Compound & Space group & Method & Interband ε2 (3 eV) & Interband ε2 (5 eV) \\
\hline
Zr3RhAu2Al3 & P-62m & r2SCAN & 11 & 9.3 \\
PdN2Se & Cmcm & r2SCAN+rVV10 & 2.8 & 4.2 \\
Y2Pd5Ag & Pbam & r2SCAN & 20 & 9.6 \\
BaCoSi2 & R-3m & r2SCAN & 7.3 & 7.8 \\